Calculated properties

crystal & space group & method & result \\
\hline
Ta$_2$CrS$_6$ & P$\bar{3}$1m, No. 162 & LDA & magnetic moment 2.03 μB/formula unit \\
Ni$_3$Ga$_2$Al & P2$_1$2$_1$2$_1$, No. 19 & r2SCAN & total magnetic moment 0.00 μB/formula unit \\
MnFe$_7$ & I4/mmm, No. 139 & BEEF-vdW & magnetic moment 15.95 μB per formula unit \\
Sr$_4$GeO$_6$ & R$\bar{3}$c, No. 167 & r2SCAN & total magnetic moment 0.00 μB/formula unit \\